Computed values

With HSE06, we obtain for C15H15Hf [No. 176] a largest absolute integrated magnetization in any Hf atomic sphere of 0.34 Bohr magnetons. Calculations on hole-type charge carriers in Ag2GeS3 [No. 36] with r²SCAN + spin-orbit coupling (remark: The undoped crystal's own electrons and holes change the coefficient by 10 μV/K or more up to 10¹⁸ per cm³ at 900 K, and the second set's often at heavier doping and lower temperature too. Those values hang on the gap, and on giving electrons and holes the same relaxation time. r2SCAN usually makes a gap too narrow. HSE06 gives these bands a gap of 1.62 eV) yield a S (900 K, doping 1e+18 cm⁻³) of 455 uV/K, a S (900 K, doping 1e+19 cm⁻³) of 515 uV/K, a S (900 K, doping 1e+20 cm⁻³) of 323 uV/K and a S (900 K, doping 1e+21 cm⁻³) of 152 uV/K. With r2SCAN, we obtain for Zn2Au4Sr [No. 139] an absorption cross section per unit volume of a small sphere in water from 400 to 700 nm of 19 μm²/μm³ and an absorption cross section per unit volume of a small sphere in water from 700 to 1350 nm of 4.7 μm²/μm³. With r2SCAN, we obtain for PtNi3Si2 [No. 99] a dNN(Ni–Si) of 2.26 Å and a dNN(Pt–Si) of 2.30 Å. Calculations on HgPd3 [No. 139] with r2SCAN yield an interband ε2 averaged over 800–2500 nm of 38. With HSE06, we obtain for the Ca 2p3/2 level in infinite-layer CuCaO2 a binding energy relative to the valence band maximum of 343.37 eV. With r2SCAN, we obtain for ReCa2NaO6 [No. 14] a hole effective mass along [010] of 15 m0, a hole effective mass at 14° from the a* axis of 26 m0 and a valence-band hole effective mass at an angle of 14° to c of 27 m0. Calculations on CaNiC2O6 [No. 148] with r²SCAN+U yield a B/G of 2.30, a longitudinal wave velocity of 7.07 km s⁻¹, a transverse elastic wave velocity vt of 3.71 km s⁻¹, an average speed of sound of 4.14 km s⁻¹, a ΘD of 563 K and a κph,min of 1.7 W m-1 K-1. Calculations on CoMn4V5 [No. 123] with r2SCAN yield a bulk elastic modulus of 107 GPa. Calculations on DyCl3(001) on a Li2S(111) substrate with r²SCAN+rVV10 with HSE06 band edges (remark: 4f levels left out) yield a barrier height for holes going from DyCl3 to Li2S of -3.53 eV and a barrier height for electrons going from Li2S to DyCl3 of -3.07 eV. With r2SCAN, we obtain for Fe3Pd2Pt [Cmmm] a plasma energy of 6.28 eV, a Fermi velocity vF (rms) of 5.87 ×10⁵ m/s, a λ × ρ0 of 9.06 ×10⁻¹⁶ Ω m², a smallest intraband plasma frequency of 6.05 eV, a ħω_p (max) of 6.61 eV and a ρλ along the most favorable axis of 8.96 ×10⁻¹⁶ Ω m². Calculations on PbZnNa2SeS3 [No. 8] with PBEsol yield a bulk elastic modulus of 33 GPa. With MACE-MPA-0 (machine-learned potential), we obtain for GaMo4GeC2 [No. 187] an E_form of -0.14 eV atom⁻¹. With r2SCAN, we obtain for m-Ni4B3 (remark: without LO-TO splitting) a highest Γ-point phonon frequency of 696 cm⁻¹. With PBEsol, we obtain for InCu4Lu [No. 216] an E_form of -0.30 eV atom⁻¹. With r²SCAN+rVV10, we obtain for Fd-3m TiW(110) [bcc (110)] on P42/mnm ZnF2(100) a minimum interfacial distance of 2.00 Å and an interfacial dipole of -0.956 eV.